| crystal | space group | method | remark | total spin moment [μB per formula unit] |
|---|---|---|---|---|
| PbIrF6 | R-3 | vdW-DF-cx | another spin order may be lower | 1.00 |
| Mo2AgCaO8 | P21, monoclinic | r2SCAN+U | - | 0.00 |
| silver sulphide | Cmcm, orthorhombic | r²SCAN | - | 0.00 |
| Sn4LaTe2 | P-3m1, trigonal | r²SCAN | - | 0.00 |
| Rh2NbLi | Fm-3m, cubic | PBE | - | 0.00 |
| CdMgSe2 | P-4m2, tetragonal | r²SCAN | - | 0.00 |
| SnAlBaH | P3m1, trigonal | r2SCAN+rVV10 | - | 0.00 |
| Gd2SnSe2I4 | P-3m1 | r2SCAN+rVV10 | - | 0.00 |
| 6H-B NiBa3Sb2O9 | - | PBE | in its own antiferromagnetic order | 0.00 |
| ZnNb2 | I4/mmm, tetragonal | r²SCAN | - | 0.00 |
| C15 Pt2Nd | - | HSE06 | other calculations of this phase find no net moment | 3.71 |
| NaAsS2 | C2/c, monoclinic | PBEsol | - | 0.00 |
| V15NbSr24O64 | R3m, rhombohedral | r²SCAN | - | 0.00 |
| NaBH3 | C2/m | PBEsol | - | 0.00 |
| Ca2GaIrO6 | P21/c | r²SCAN | - | 0.00 |
| Ba2SrUO6 | R-3 | r²SCAN | - | 0.00 |